r2SCAN+rVV10 run on Zn2Sn2Sb3P in C2 finished: formation energy = -0.1 eV/atom
MACE-MPA-0+D3(BJ) (machine-learned potential) run on As2OSe2 in No. 12 finished: formation energy = -0.5 eV/atom